{"compound": "MoVSe4", "space_group": "P-6m2", "method": "PBEsol+DMFT", "electronic specific-heat coefficient γ [mJ/(mol K²)]": 15.588}
{"compound": "Cu2AlBSe4", "space_group": "I-4", "method": "DFT-r2SCAN", "heat capacity at 50 K and constant volume [J/(mol K)]": 52.0, "heat capacity at 100 K and constant volume [J/(mol K)]": 108.0, "heat capacity at 200 K and constant volume [J/(mol K)]": 157.6, "heat capacity at 298 K and constant volume [J/(mol K)]": 176.8, "heat capacity at 600 K and constant volume [J/(mol K)]": 192.8, "heat capacity at 1000 K and constant volume [J/(mol K)]": 196.8}
{"compound": "La3Ru2Ga3", "space_group": "C2/m", "method": "DFT-r2SCAN", "energy above the convex hull [meV per atom]": 67, "cohesive energy Ec [eV atom⁻¹]": 4.68, "DOS(EF) [per eV per atom]": 0.53, "bare Sommerfeld coefficient [mJ/(mol K²)]": 9.92, "density [g cm⁻³]": 7.33}
{"compound": "BeGa2O4", "space_group": "I-42d", "method": "a learned potential, quasi-harmonic to first order, at constant pressure, without any electrons' part, on a structure that the potential relaxed and DFT didn't", "MLIP-predicted specific heat at constant pressure at 300 K [J/(mol K)]": 116.2}
{"compound": "SrFe31", "space_group": "Fm-3m", "method": "r2SCAN, harmonic", "upper edge divided by lower edge of the lowest-frequency gap in the r2SCAN phonon spectrum (set to 1 without a gap)": 1, "zero-point energy (r2SCAN) [meV per atom]": 36.3, "harmonic vibrational entropy at 298 K from r2SCAN [J/(mol K)]": 928}
{"compound": "rock-salt NbC", "space_group": "Fm-3m", "method": "r2SCAN, quasi-harmonic to first order, at constant pressure, with the electrons' part, if any", "r2SCAN isobaric heat capacity at 300 K [J/(mol K)]": 38.4, "observed": "heat capacity 36.8 J/(mol K) (B1)"}
{"compound": "MnB4", "space_group": "Immm", "system": "+2.4% isotropic strain within the (100) plane", "method": "PBEsol+DMFT", "electronic specific-heat coefficient γ [mJ/(mol K²)]": 8.690}
{"compound": "Co2CuAl4", "space_group": "I4/mmm", "method": "PBEsol+DMFT", "electronic specific-heat coefficient γ [mJ/(mol K²)]": 14.105}